Simulation summary

Crystal & Space group & Case & Theory & Result \\
\hline
gadolinium orthoferrite perovskite & - & - & BEEF-vdW & polycrystalline shear modulus G 68.9 GPa; effective isotropic Young modulus Y 180 GPa; isotropic Poisson's ratio 0.308; C$_{11}$ 242 GPa; C$_{12}$ 124 GPa; C$_{13}$ 114 GPa \\
trigonal Pb$_5$MgSe$_3$Te$_3$ & P3m1 & keeping the Pb$_5$CdSe$_3$Te$_3$ lattice & EV93 & calculated band gap 0.9 eV \\
monoclinic gold rhodium selenide AuRhSe$_4$ & C2/m & - & r²SCAN & L* 80; colour parameter a* -1; CIELAB b* (+ yellow, − blue) 4; chroma C* 4 \\
monoclinic gadolinium borate & C2/c & for T = 300 K & r²SCAN & frequency at which the normalised accumulated lattice thermal conductivity reaches 50% 59 1/cm; frequency at which the normalised accumulated lattice thermal conductivity reaches 90% 128 1/cm \\
graphite (carbon) & P6$_3$/mmc & +3% [11$\bar{2}$0]/[0001] shear strain & GFN1-xTB (tight binding) & E(ε) − E(0) 0.026 meV per atom; σ$_{shear}$ 0.035 GPa \\
orthorhombic indium tantalate & Cmmm & - & HSE06 & lowest Γ-point phonon frequency excluding acoustic modes (imaginary reported as negative) 24.37 1/cm \\
trigonal cesium mercury aluminum fluoride CsHgAlF$_6$ & P312 & - & PET-MAD-S 1.6 (machine-learned potential) & C$_{44}$ 13.43 GPa; ν$_H$ 0.362; longitudinal sound velocity v$_l$ (polycrystalline) 3.243 km/s; polycrystalline shear wave velocity 1.506 km/s; θ$_D$ from the mean sound velocity 188.8 K \\
CrB-type YSi & Cmcm & (111) surface & r²SCAN & work function φ 3.6 eV \\
Fe3CrSn2(PO4)6 & R3 & - & r2SCAN+U & chromium electric field gradient (V$_{zz}$) 1.28 ×10²¹ V/m²; (V$_{xx}$ − V$_{yy}$)/V$_{zz}$ at the Cr site 0.00; unsigned quadrupole coupling constant (QCC) of Cr 4.63 MHz; highest Cr NQR frequency 2.32 MHz \\
rhombohedral iron rhodium silicide FeRh$_4$Si$_2$(10$\bar{1}$1) & R$\bar{3}$m & film thickness 6.9 Å & HSE06 & density of states within about 0.2 eV of the Fermi energy 0.256 states/eV per atom; spin polarization near E$_F$ 2.61 %; largest on-site spin moment 3.583 μ_B \\
NaInBr3 & R3 & - & r2SCAN+rVV10 & n-type DOS effective mass 3.2 mₑ; CB effective density of states at room temperature 1.4e+20 per cm³; CB1–CB2 separation 1.97 eV; hole effective mass m$_p$* 2.6 mₑ; effective hole mass for density of states calculations 7.5 mₑ; VB effective density of states at room temperature 5.1e+20 per cm³ \\
orthorhombic chromium titanium oxide Cr$_2$TiO$_5$ & Cmcm & - & HSE06 & maximum absolute local magnetic moment on Cr (atomic-sphere integration) 2.43 μ_B \\